- Ca4Bi2O9 in R-3c: r²SCAN bulk modulus K 87 GPa
- Ba3Si2O7 in C2/c: r²SCAN bulk modulus K 70 GPa
- In2 Se3 Zr1 in P2₁/m: r2SCAN+rVV10 bulk modulus K 24 GPa
- Ga1 S1 Se3 Zr2 in C2/m: PET-OMat-S (machine-learned potential) bulk modulus K 32 GPa
- Ga5 In1 P1 Sb5 in P3m1: GGA-PBEsol bulk modulus K 52 GPa
- Be1 Mn2 Ni1 in P4/nmm, NM calculation: r²SCAN bulk modulus K 242 GPa
- As2 Ca1 O8 Zr1 in I-4m2: r²SCAN bulk modulus K 148 GPa
- ZrCuSiAs-type LaZnAsO in P4/nmm: r²SCAN bulk modulus K 75 GPa
- Cu2VO3(PO4) in Cm: r2SCAN+U+rVV10 bulk modulus K 103 GPa
- Co1 O6 Sr2 Ta1 in Fm-3m: r2SCAN+U bulk modulus K 191 GPa
- Fe3 In1 Sn2 in P6/mmm: HSE (remark: not the ground state; doubtful) bulk modulus K 73 GPa
- Cu4 Mg5 Zn1 in P4/mmm: r²SCAN bulk modulus K 72 GPa
- Ba2 Co1 O4 in I4/mmm: r²SCAN bulk modulus K 91 GPa
- MgB2GeO6 in R-3: PET-OMat-S (machine-learned potential) bulk modulus K 148 GPa
- perovskite potassium metatantalate, starting from the Pm-3m structure: optB88-vdW bulk modulus K 193 GPa; vs experiment: bulk modulus = 230 GPa
- Al8 Pr1 Th3 in Pmmn: r²SCAN bulk modulus K 83 GPa